formula	symmetry	case	functional	result
CsCuHgSe₂	Cmme	-	r²SCAN+rVV10	formation energy per atom -0.62 eV atom⁻¹
Mg3ZnAl	C2/m	-	r²SCAN	interband contribution to ε2 at 0.5 eV 105; interband contribution to ε2 at 0.75 eV 75; interband contribution to ε2 at 1 eV 45; interband contribution to ε2 at 1.25 eV 41; interband contribution to ε2 at 1.5 eV 35; interband contribution to ε2 at 2 eV 31
Cs₂CaPuI₆	Fm3̄m	-	r²SCAN+rVV10	total magnetic moment per atom 0.60 Bohr magnetons per atom
Cu₄In₃AlSe₈	P1	holes	HSE06+SOC	Seebeck coefficient at 300 K and a carrier concentration of 1e+18 cm⁻³ 510 μV K⁻¹; Seebeck coefficient at 300 K and a carrier concentration of 1e+19 cm⁻³ 316 μV K⁻¹; Seebeck coefficient at 300 K and a carrier concentration of 1e+20 cm⁻³ 147 μV K⁻¹; Seebeck coefficient at 300 K and a carrier concentration of 1e+21 cm⁻³ 51 μV K⁻¹
Ag₃OsO₆	R3̄	-	r²SCAN	formation energy per atom -0.49 eV atom⁻¹
Ba2TmCu3O7	Pmmm	(001) surface, ending in Ba over O	r²SCAN	E_vac − EF 1.86 eV
Rb₂Co₂PtS₄	Fmmm	-	HSE	calculated smallest direct gap 2.17 eV; calculated electronic band gap Eg with SOC included 2.08 eV
LaMnCo₂	R3̄m	-	GGA-PBEsol	lowest zone-center optical phonon frequency (negative if imaginary) 76.61 cm-1
Ba2CuUS5	Cmc21	-	r²SCAN+rVV10	mean Bader charge on barium atoms 1.47 e; mean Bader charge on copper atoms 0.50 e; mean Bader charge on uranium atoms 2.12 e; mean Bader charge on sulfur atoms -1.11 e
AgIn₃	P4/mmm	-	r²SCAN	bulk resistivity times mean free path along the axis where the product is largest 12.5 ×10⁻¹⁶ Ω m²
FeAl₂	Fddd	-	r²SCAN	cohesive energy 4.18 eV atom⁻¹; density 4.66 g/cm^3
Zr₃SeTe₅	P3m1	biaxially strained by -1.6% in the (0001) plane	HSE06+D3(BJ)	N(E) within ~0.2 eV of EF 0.214 states/eV per atom; elastic strain energy 4.696 meV/atom; avg. in-plane stress (+ = tension) -1.572 GPa